Computed values

At the DFT-r2SCAN level, D03 Ti3Nb shows a total magnetic moment of 0.00 μB per formula unit.
At the DFT-r2SCAN level, BiSc6Se3 (P21/m) shows a net moment per formula unit of 0.00 μB.
At the DFT-HSE06 level, CuBe22BSe24 (P-42m, #111) shows a total spin moment of 0.00 μB per formula unit.
At the r²SCAN+rVV10 level, vacancy-ordered double perovskite cesium zirconium bromide shows a total spin moment per formula unit of 0.00 μB.
At the DFT-r2SCAN level, In36TcTe18Se17 (P3m1, #156) (remark: the magnetic order is undecided) shows a total magnetic moment of 3.00 μB per formula unit.
At the DFT-PBE level, BaFe2PbO6 (P4/mmm, #123) shows a net magnetic moment of 7.24 μB per formula unit.
According to DFT-PBEsol, Ba2CeMoSe6 (P4/mmm) (remark: doubtful; another spin order may be lower) has a net magnetic moment of 1.55 μB per formula unit.
At the DFT-r2SCAN level, BaCuP (P63/mmc, #194) shows a total spin moment per formula unit of 0.00 μB.